Calculated properties

Formula	Space group	Theory	Cell volume V (hexagonal axes, 30 atoms) [Å³]
Mn3CrO6	R3, #146	PET-OMat-S (machine-learned potential)	320.7